Computed values

CuHS in #164 by r²SCAN+D4 → closest approach in energy of the top valence band to the next lower band around the VBM 0.00 eV, smallest principal effective mass of holes 0.51 m0, effective hole mass m$_{h}$* along the direction of largest mass 3.97 m0, splitting between the top two valence bands at the VBM 0.00 eV, mean in-plane effective mass of electrons m$_{e}$* 0.20 m0
Ca$_{2}$GaPd$_{3}$ in #166 by phonons alone in PBEsol, at 300 K → 300 K mean free path of conduction electrons 11.9 nm